Q: What does r2SCAN give for tetragonal VRuPt<sub>2</sub> (space group P4/mmm)?
A: The V-3d N(E<sub>F</sub>) per eV per V atom is 0.76, the Ru-4d N(E<sub>F</sub>) per eV per Ru atom is 0.95 and the Pt-5d N(E<sub>F</sub>) per eV per Pt atom is 0.46.

Task: estimate the r²SCAN+rVV10 result for trigonal CeGdGa<sub>2</sub>I<sub>2</sub> (space group P3m1).
Answer: Ce-5d N(E<sub>F</sub>) per eV per Ce atom 0.13, Ce-4f N(E<sub>F</sub>) per eV per Ce atom 0.053, Gd-5d N(E<sub>F</sub>) per eV per Gd atom 0.15, Gd-4f N(E<sub>F</sub>) per eV per Gd atom 0.006, Ga-4s N(E<sub>F</sub>) per eV per Ga atom 0.001 and Ga-4p N(E<sub>F</sub>) per eV per Ga atom 0.031

Task: estimate the r²SCAN+U result for Ba2NiO4 (space group I4/mmm).
Answer: Ba-5d N(E<sub>F</sub>) per eV per Ba atom 0.040, Ni-3d N(E<sub>F</sub>) per eV per Ni atom 0.092 and O-2p N(E<sub>F</sub>) per eV per O atom 0.76

Q: What does r2SCAN give for cubic HfNbMo<sub>4</sub> (space group F-43m)?
A: The Hf-5d N(E<sub>F</sub>) per eV per Hf atom is 0.39, the Nb-4d N(E<sub>F</sub>) per eV per Nb atom is 0.50 and the Mo-4d N(E<sub>F</sub>) per eV per Mo atom is 0.52.